| crystal | symmetry | case | method | result |
|---|---|---|---|---|
| nickel phosphorus trisulfide | C2/m | - | r2SCAN+rVV10 | hull distance 0.0 meV/atom; cohesive energy (E_coh) 3.97 eV atom⁻¹; volumetric mass density 3.33 g/cm3 |
| InGa2AlO6 | Pna21 | - | r2SCAN meta-GGA | volume 11 Å³/atom |
| YCu2Ge2 | P4/nmm | - | r2SCAN meta-GGA | n(Ge 4p) per atom summed over filled states 3.2; occupied Ge 4p band center relative to the Fermi level -3.49 eV |
| alpha-titanium | P63/mmc | - | HSE06 hybrid DFT | frequency of the lowest Γ-point optical mode (negative values denote imaginary frequencies) 59.97 cm⁻¹ |
| Ba2N2Zn | I4/mmm | - | AMSET without the carriers' screening of phonons (r2SCAN's bands fitted to HSE06's, with spin-orbit coupling) | AMSET-calculated electron mobility μ_e at room temperature 19 cm² V⁻¹ s⁻¹; n-type PF_max at room temperature calculated with AMSET 3.5 μW/(cm K²); AMSET thermopower at n = 10¹⁹ cm⁻³ and T = 300 K -279 μV/K; maximum n-type thermoelectric figure of merit at room temperature for an assumed κ_L 0.09; μ_e (AMSET, 300 K, second-best axis) 11 cm² V⁻¹ s⁻¹; inverse electron lifetime due to polar phonons in the impurity-free crystal at room temperature 139.1 per ps |
| Tl2TcClF5 | I4mm | - | r2SCAN meta-GGA | DOS effective mass m_d* of the conduction band 32 mₑ; effective DOS N_c (T = 300 K) 4.6e+21 per cm³; CB1–CB2 separation within the CBM spin channel 0.00 eV; hole mass 8.9 mₑ; valence-band density-of-states effective mass 16 mₑ; effective valence band density of states (300 K) 1.6e+21 per cm³ |
| ErRu2Si2 | I4/mmm | 99Ru Mössbauer spectrum | r2SCAN meta-GGA | Ru isomer shift δ (vs. Ru metal) -0.28 mm/s; ruthenium nuclear quadrupole coupling e²Qq 0.48 mm/s; electric field gradient (EFG) V_zz at ruthenium nuclei 6.25 ×10²¹ V/m²; Ru quadrupolar asymmetry parameter η_Q 0.00 |
| GeLa2Pd6Sn | C2/m | - | DFT (PBEsol) | bulk modulus 73 GPa |